DFT results

Crystal; Space group; Method; Result
YTe3; Cmcm; r2SCAN meta-GGA; cell volume V (Z = 4) 493.8 Å³
TiNbO4; I-4m2, #119; DFT (PBE); cell volume V (Z = 2) 150.9 Å³
LaScMn6Rh6P8; P-6m2, #187; DFT (PBEsol); cell volume V (Z = 1) 284.8 Å³
PdAuGa2; P4/mmm, #123; r2SCAN meta-GGA; cell volume V (Z = 1) 62.74 Å³